Calculated properties

Al0.5Ga0.5As/GaAs0.9375Sb0.0625 on GaAs(001) by HSE06 with spin–orbit coupling => conduction band lineup (second layer measured from the first layer) -0.417 eV, valence band lineup (first layer measured from the second layer) -0.405 eV, theoretical bandgap of the first layer 1.956 eV, theoretical bandgap of the second layer 1.133 eV
Ca2Co2Ir3B4 in Fmmm by DFT-r2SCAN => electronic density of states N(EF) with SO coupling 0.49 per eV per atom, atomisation energy per atom including spin-orbit effects 5.72 eV per atom